First-principles data

* ReAlSi (space group I4mm), temperature: 300, mass of: Re, mass: 300.0: Boltzmann equation in r²SCAN, with Re's mass set to 300 wave-like tunneling fraction of the lattice thermal conductivity at 300 K from the Boltzmann transport equation in r2SCAN with the mass of one element altered 0.35 %, four-phonon contribution to the total scattering rate of heat-carrying phonons at 300 K with one element's mass modified (BTE, r2SCAN) 2.1 %, κ-weighted median phonon MFP at 300 K with mass substitution on one element (Boltzmann transport, r2SCAN meta-GGA) 105.4 nm, lattice thermal conductivity along the a axis at 300 K from the Boltzmann transport equation in r2SCAN with the atomic mass of one element changed 23.41 W/m·K, κl,b (300 K, BTE, r2SCAN, mass substitution on one element) 23.41 W/m·K, lattice thermal conductivity along the c axis at 300 K (BTE, r2SCAN, one element's mass modified) 22.37 W/m·K